DFT results

1. marcasite ruthenium diphosphide (RuP2): PBEsol minimum optical phonon frequency ω_min at the Γ point (imaginary modes negative) 191.3 1/cm, isotropically averaged linear thermal expansion coefficient (TEC) at 300 K 4.787 10⁻⁶/K, mean Gruneisen parameter ⟨γ⟩ (300 K) 1.229, Cp (300 K) 62.13 J/(mol K), standard entropy at 298.15 K 57.42 J/(mol K)
2. D022 tantalum trialuminide (TaAl3): PBEsol minimum optical phonon frequency ω_min at the Γ point (imaginary modes negative) 162.8 1/cm, isotropically averaged linear thermal expansion coefficient (TEC) at 300 K 8.766 10⁻⁶/K, α_⊥c(300 K) 8.394 10⁻⁶/K, α_c at 300 K 9.510 10⁻⁶/K, mean Gruneisen parameter ⟨γ⟩ (300 K) 1.560, Cp (300 K) 89.28 J/(mol K); vs experimental value: linear thermal expansion coefficient = 11.7 10⁻⁶/K
3. In2AlN3 (space group P-3m1): PBEsol minimum optical phonon frequency ω_min at the Γ point (imaginary modes negative) 113.7 1/cm, isotropically averaged linear thermal expansion coefficient (TEC) at 300 K 10.47 10⁻⁶/K, α_⊥c(300 K) 10.85 10⁻⁶/K, α_c at 300 K 9.703 10⁻⁶/K, mean Gruneisen parameter ⟨γ⟩ (300 K) 2.110, Cp (300 K) 123.06 J/(mol K)
4. half-Heusler MgCuBi (space group F-43m): PET-OMAD-S (machine-learned potential) minimum optical phonon frequency ω_min at the Γ point (imaginary modes negative) 139.2 1/cm, isotropically averaged linear thermal expansion coefficient (TEC) at 300 K 21.49 10⁻⁶/K, mean Gruneisen parameter ⟨γ⟩ (300 K) 2.025, Cp (300 K) 74.70 J/(mol K), standard entropy at 298.15 K 116.73 J/(mol K)